alpha-Ge3N4, point defect S_N, 6c site at fractional coordinates (0.0, 0.68, 0.04), chemical potentials from the compound's predicted decomposition products by r2SCAN with HSE06 band edges => formation energy E_f of the defect with charge -1 for a Fermi level at the top of the valence band 6.35 eV, formation energy E_f of the defect with charge -2 for a Fermi level at the top of the valence band 10.14 eV, formation energy E_f of the defect with charge -3 for a Fermi level at the top of the valence band 14.12 eV
monoclinic mercury zinc telluride HgZn2Te3 (Cc, monoclinic), point defect V_Te, 4a position (0.14, 0.09, 0.39), optimal growth conditions for forming this defect by r2SCAN+rVV10 with HSE06 band edges => formation energy E_f of the defect with charge +2 for a Fermi level at the top of the valence band 1.09 eV, formation energy E_f of the defect with charge +1 for a Fermi level at the top of the valence band 1.97 eV, formation energy E_f of the defect with charge 0 for a Fermi level at the top of the valence band 1.77 eV, formation energy E_f of the defect with charge -1 for a Fermi level at the top of the valence band 2.81 eV, formation energy E_f of the defect with charge -2 for a Fermi level at the top of the valence band 3.47 eV
orthorhombic magnesium palladium platinum oxide MgPdPt2O6 (Cmmm, orthorhombic), point defect V_O, Wyckoff position 8p (0.21, 0.37, 0), chemical potentials set by the decomposition phases by r2SCAN with HSE06 band edges (remark: further charges may be stable) => formation energy E_f of the defect with charge 0 for a Fermi level at the top of the valence band 1.27 eV, formation energy E_f of the defect with charge -1 for a Fermi level at the top of the valence band 2.62 eV
diamond-cubic Ge (Fd-3m, cubic), point defect F_i, at the defect's most favorable μ limit by r2SCAN with HSE06 band edges (remark: further charges may be stable) => formation energy E_f of the defect with charge -1 for a Fermi level at the top of the valence band 1.58 eV
BaSn(PO4)2 (C2/m), Al on Sn's site, in the growth that favours it most by r2SCAN with HSE06 band edges (remark: further charges may be stable) => formation energy E_f of the defect with charge -1 for a Fermi level at the top of the valence band 2.74 eV
monoclinic Ga2O3, point defect O_i, at the defect's most favorable μ limit by r2SCAN with HSE06 band edges => formation energy E_f of the defect with charge +1 for a Fermi level at the top of the valence band 2.15 eV, formation energy E_f of the defect with charge 0 for a Fermi level at the top of the valence band 3.51 eV, formation energy E_f of the defect with charge -1 for a Fermi level at the top of the valence band 6.63 eV, formation energy E_f of the defect with charge -2 for a Fermi level at the top of the valence band 9.79 eV
PbUO4 (Pbcm), interstitial O, in the growth that favours it most by r2SCAN with HSE06 band edges (remark: further charges may be stable) => formation energy E_f of the defect with charge 0 for a Fermi level at the top of the valence band 1.77 eV, formation energy E_f of the defect with charge -1 for a Fermi level at the top of the valence band 3.57 eV, formation energy E_f of the defect with charge -2 for a Fermi level at the top of the valence band 4.89 eV
monoclinic BeSiAsP (Cc, monoclinic), point defect Ni_Be, at the defect's most favorable μ limit by r2SCAN with HSE06 band edges => formation energy E_f of the defect with charge +2 for a Fermi level at the top of the valence band 1.23 eV, formation energy E_f of the defect with charge +1 for a Fermi level at the top of the valence band 0.82 eV, formation energy E_f of the defect with charge 0 for a Fermi level at the top of the valence band 1.05 eV, formation energy E_f of the defect with charge -1 for a Fermi level at the top of the valence band 2.16 eV, formation energy E_f of the defect with charge -2 for a Fermi level at the top of the valence band 4.02 eV
monoclinic Cu2ZnSiTe3S (Cm, monoclinic), point defect P_Si, at the defect's most favorable μ limit by r2SCAN with HSE06 band edges => formation energy E_f of the defect with charge +1 for a Fermi level at the top of the valence band 1.34 eV, formation energy E_f of the defect with charge 0 for a Fermi level at the top of the valence band 1.83 eV, formation energy E_f of the defect with charge -1 for a Fermi level at the top of the valence band 2.59 eV
hexagonal yttrium fluoride YF3 (P63/m, hexagonal), point defect Tm_Y, at the defect's most favorable μ limit by r2SCAN with HSE06 band edges => formation energy E_f of the defect with charge 0 for a Fermi level at the top of the valence band 0.20 eV
anti-CdCl2-type Cs2O, point defect Na_Cs, at the defect's most favorable μ limit by r2SCAN+rVV10 with HSE06 band edges => formation energy E_f of the defect with charge 0 for a Fermi level at the top of the valence band 0.28 eV, formation energy E_f of the defect with charge -1 for a Fermi level at the top of the valence band 2.58 eV
monoclinic Ca5(BO3)3F (Cm, monoclinic), point defect O_F, at the defect's most favorable μ limit by r2SCAN with HSE06 band edges (remark: further charges may be stable) => formation energy E_f of the defect with charge 0 for a Fermi level at the top of the valence band 0.86 eV, formation energy E_f of the defect with charge -1 for a Fermi level at the top of the valence band 2.65 eV
olivine-type Ca2SiS4, point defect Si_i, at the defect's most favorable μ limit by r2SCAN with HSE06 band edges => formation energy E_f of the defect with charge +4 for a Fermi level at the top of the valence band -2.32 eV, formation energy E_f of the defect with charge +3 for a Fermi level at the top of the valence band -1.11 eV, formation energy E_f of the defect with charge +2 for a Fermi level at the top of the valence band -0.76 eV, formation energy E_f of the defect with charge +1 for a Fermi level at the top of the valence band 1.23 eV, formation energy E_f of the defect with charge 0 for a Fermi level at the top of the valence band 3.21 eV, formation energy E_f of the defect with charge -1 for a Fermi level at the top of the valence band 6.06 eV
M'-YTaO4 (P2/c), Ti on Ta's site, in the growth that favours it most by r2SCAN with HSE06 band edges (remark: further charges may be stable) => formation energy E_f of the defect with charge +1 for a Fermi level at the top of the valence band 0.65 eV, formation energy E_f of the defect with charge 0 for a Fermi level at the top of the valence band 1.65 eV, formation energy E_f of the defect with charge -1 for a Fermi level at the top of the valence band 2.68 eV, formation energy E_f of the defect with charge -2 for a Fermi level at the top of the valence band 7.99 eV
orthorhombic PtOF2 (Pca21, orthorhombic), point defect F_O, reservoirs: phases into which the host would decompose by r2SCAN+rVV10 with HSE06 band edges => formation energy E_f of the defect with charge 0 for a Fermi level at the top of the valence band 1.20 eV, formation energy E_f of the defect with charge -1 for a Fermi level at the top of the valence band 3.53 eV
Ag2CdSiSe2S2 (C2), N on Se's site, in the growth that favours it most by r2SCAN with HSE06 band edges (remark: further charges may be stable) => formation energy E_f of the defect with charge -1 for a Fermi level at the top of the valence band 3.60 eV
tetragonal strontium rhodium tantalum oxide Sr2RhTaO6 (I4/m, tetragonal), point defect V_O, Wyck. 8h, x/a = 0.22, y/b = 0.29, z/c = 0, allowed chemical potentials that minimize the defect's E_f by r2SCAN with HSE06 band edges (remark: further charges may be stable) => formation energy E_f of the defect with charge +2 for a Fermi level at the top of the valence band 0.45 eV, formation energy E_f of the defect with charge +1 for a Fermi level at the top of the valence band 1.14 eV, formation energy E_f of the defect with charge 0 for a Fermi level at the top of the valence band 2.52 eV
rhombohedral La-Mg-Bi compound LaMg3Bi3 (R-3, rhombohedral), point defect C_Bi, at the defect's most favorable μ limit by r2SCAN+rVV10 with HSE06 band edges => formation energy E_f of the defect with charge 0 for a Fermi level at the top of the valence band 2.81 eV, formation energy E_f of the defect with charge -1 for a Fermi level at the top of the valence band 2.82 eV
cubic silver indium sulfide AgIn5S8 (F-43m, cubic), point defect Sn_In, Wyckoff site 16e at 0.63, 0.63, 0.63, growth conditions giving the lowest defect formation energy by r2SCAN with HSE06 band edges => formation energy E_f of the defect with charge +1 for a Fermi level at the top of the valence band -1.00 eV, formation energy E_f of the defect with charge 0 for a Fermi level at the top of the valence band -0.06 eV
monoclinic Hg2Ge2AsP3 (C2, monoclinic), point defect C_As, at the defect's most favorable μ limit by r2SCAN with HSE06 band edges => formation energy E_f of the defect with charge 0 for a Fermi level at the top of the valence band 2.97 eV, formation energy E_f of the defect with charge -1 for a Fermi level at the top of the valence band 2.97 eV
monoclinic strontium gallium phosphide Sr3Ga2P4 (C2/c, monoclinic), point defect La_Sr, Wyckoff site 4e at 0, 0.1, 0.25, growth conditions giving the lowest defect formation energy by r2SCAN with HSE06 band edges => formation energy E_f of the defect with charge +1 for a Fermi level at the top of the valence band -0.33 eV
monoclinic CuGaTeSe (Cc, monoclinic), point defect V_Se, at the defect's most favorable μ limit by r2SCAN+rVV10 with HSE06 band edges => formation energy E_f of the defect with charge +2 for a Fermi level at the top of the valence band 2.11 eV, formation energy E_f of the defect with charge 0 for a Fermi level at the top of the valence band 1.97 eV, formation energy E_f of the defect with charge -2 for a Fermi level at the top of the valence band 3.72 eV
rhombohedral CuSbS3 (R-3, rhombohedral), point defect N_S, at the defect's most favorable μ limit by r2SCAN+rVV10 with HSE06 band edges => formation energy E_f of the defect with charge +1 for a Fermi level at the top of the valence band 4.04 eV, formation energy E_f of the defect with charge 0 for a Fermi level at the top of the valence band 4.03 eV, formation energy E_f of the defect with charge -1 for a Fermi level at the top of the valence band 4.09 eV
periclase (MgO), point defect N_i, at the defect's most favorable μ limit by r2SCAN with HSE06 band edges => formation energy E_f of the defect with charge +2 for a Fermi level at the top of the valence band 4.72 eV, formation energy E_f of the defect with charge +1 for a Fermi level at the top of the valence band 4.93 eV, formation energy E_f of the defect with charge 0 for a Fermi level at the top of the valence band 7.40 eV, formation energy E_f of the defect with charge -1 for a Fermi level at the top of the valence band 11.33 eV, formation energy E_f of the defect with charge -2 for a Fermi level at the top of the valence band 18.10 eV
CdAlSbTe (R3m), In on Cd's site, in the growth that favours it most by r2SCAN+rVV10 with HSE06 band edges (remark: further charges may be stable) => formation energy E_f of the defect with charge +1 for a Fermi level at the top of the valence band -0.59 eV, formation energy E_f of the defect with charge -1 for a Fermi level at the top of the valence band 2.43 eV
monoclinic copper cadmium gallium sulfide CuCdGaS3 (Cm, monoclinic), point defect Cu_Ga, at the defect's most favorable μ limit by r2SCAN with HSE06 band edges (remark: further charges may be stable) => formation energy E_f of the defect with charge 0 for a Fermi level at the top of the valence band 0.50 eV, formation energy E_f of the defect with charge -1 for a Fermi level at the top of the valence band 0.91 eV, formation energy E_f of the defect with charge -2 for a Fermi level at the top of the valence band 2.07 eV
orthorhombic As2SO6 (P21212, orthorhombic), point defect Al_As, at the defect's most favorable μ limit by r2SCAN+rVV10 with HSE06 band edges (remark: further charges may be stable) => formation energy E_f of the defect with charge 0 for a Fermi level at the top of the valence band 2.42 eV, formation energy E_f of the defect with charge -1 for a Fermi level at the top of the valence band 6.14 eV, formation energy E_f of the defect with charge -2 for a Fermi level at the top of the valence band 10.58 eV
monoclinic Sr2AlGeP (P21/m, monoclinic), point defect P_Ge, at the defect's most favorable μ limit by r2SCAN+rVV10 with HSE06 band edges => formation energy E_f of the defect with charge +1 for a Fermi level at the top of the valence band 0.26 eV, formation energy E_f of the defect with charge 0 for a Fermi level at the top of the valence band 0.92 eV
half-Heusler ScPtSb, point defect Sn_Sb, at the defect's most favorable μ limit by r2SCAN with HSE06 band edges (remark: Its formation energy is below zero at every Fermi level, so either the crystal takes up this defect in bulk, or a competing phase that would limit it isn't listed) => formation energy E_f of the defect with charge 0 for a Fermi level at the top of the valence band -0.32 eV, formation energy E_f of the defect with charge -1 for a Fermi level at the top of the valence band -0.30 eV
monoclinic Ga2Si2O7 (P21/c, monoclinic), point defect Ga_i, at the defect's most favorable μ limit by r2SCAN with HSE06 band edges (remark: further charges may be stable) => formation energy E_f of the defect with charge +3 for a Fermi level at the top of the valence band -7.09 eV, formation energy E_f of the defect with charge +2 for a Fermi level at the top of the valence band -3.19 eV
tetragonal Sr2CaBN3 (P4/mmm, tetragonal), point defect Ca_Sr, at the defect's most favorable μ limit by r2SCAN with HSE06 band edges => formation energy E_f of the defect with charge 0 for a Fermi level at the top of the valence band 0.00 eV, formation energy E_f of the defect with charge -1 for a Fermi level at the top of the valence band 2.17 eV
monoclinic BaWTeO5F2 (P21/c, monoclinic), point defect S_F, Wyckoff site 4e at 0.0, 0.67, 0.97, growth conditions giving the lowest defect formation energy by r2SCAN with HSE06 band edges (remark: further charges may be stable) => formation energy E_f of the defect with charge 0 for a Fermi level at the top of the valence band 3.74 eV, formation energy E_f of the defect with charge -1 for a Fermi level at the top of the valence band 5.95 eV